formula	symmetry	functional	result
Nb2LiB6	P6/mmm	r2SCAN	ε′(633 nm) 1.4; ε″(633 nm) 22
Ti5Hf	Immm	r2SCAN	ε′(633 nm) 0.58; ε″(633 nm) 30
Zn6Ni6La	Immm	r2SCAN	ε′(633 nm) -11; ε″(633 nm) 20
Fe4MoNb	F-43m	r2SCAN	ε′(633 nm) 3.9; ε″(633 nm) 33
Sn3Rh5	Pbam	r2SCAN	ε′(633 nm) -5.0; ε″(633 nm) 25
Cr2WV	Fm-3m	r2SCAN	ε′(633 nm) 17; ε″(633 nm) 34
Rh3BaSi2	Imma	r2SCAN	ε′(633 nm) 3.5; ε″(633 nm) 17
MgPd14Bi	P4/mmm	r2SCAN	ε′(633 nm) -12; ε″(633 nm) 20
Mg2Y3C	Cmmm	r2SCAN	ε′(633 nm) -4.0; ε″(633 nm) 14
Ca4Sb2N	I4/mmm	r2SCAN+rVV10	ε′(633 nm) 3.8; ε″(633 nm) 0.23
Zn4MgBa2Si3	P-4m2	r2SCAN	ε′(633 nm) 6.4; ε″(633 nm) 21
Mg8Rh2Pd	C2/m	r2SCAN	ε′(633 nm) -5.4; ε″(633 nm) 13
ZnRhNi2C	P4/mmm	r2SCAN	ε′(633 nm) 0.47; ε″(633 nm) 17
CuGaTe2	R3m	r2SCAN+rVV10	ε′(633 nm) 8.5; ε″(633 nm) 4.5
Mg3Cu7Zn2	R-3m	r2SCAN	ε′(633 nm) -16; ε″(633 nm) 8.5
SnNi6V	P4/mmm	r2SCAN	ε′(633 nm) -8.9; ε″(633 nm) 31
InZn5Cu6	Cmmm	r2SCAN	ε′(633 nm) -5.9; ε″(633 nm) 3.9
Zn3Ag2Y	P6/mmm	r2SCAN	ε′(633 nm) -8.6; ε″(633 nm) 10
InAg5La6	Cmmm	r2SCAN	ε′(633 nm) -4.3; ε″(633 nm) 14
Cu3Hf2Sc3	Immm	r2SCAN	ε′(633 nm) -2.7; ε″(633 nm) 14
PdCuAu	I4mm	r2SCAN	ε′(633 nm) -9.2; ε″(633 nm) 16
BiPd5Mg2	Pbam	r2SCAN	ε′(633 nm) -9.9; ε″(633 nm) 21
AlIn4Mg2Sr	R-3m	r2SCAN	ε′(633 nm) -21; ε″(633 nm) 27
GaVTiN	P-3m1	r2SCAN	ε′(633 nm) 5.1; ε″(633 nm) 26
Ga2Pd4La3	C2/m	r2SCAN	ε′(633 nm) -4.1; ε″(633 nm) 12
Pt8NbTa2	C2/m	r2SCAN	ε′(633 nm) 9.1; ε″(633 nm) 29
YIr3Si2	Imma	r2SCAN	ε′(633 nm) 8.9; ε″(633 nm) 16
Y5Tl3	P63/mcm	r2SCAN	ε″(633 nm) 19
Sn6MgLa	P4/mmm	r2SCAN	ε′(633 nm) -18; ε″(633 nm) 27
LaSc5Al4	P4/mmm	r2SCAN	ε′(633 nm) -5.0; ε″(633 nm) 28
InSc4S2	Cmcm	r2SCAN	ε′(633 nm) 0.55; ε″(633 nm) 16
Cu2OSe	Cmcm	r2SCAN	ε′(633 nm) -4.5; ε″(633 nm) 10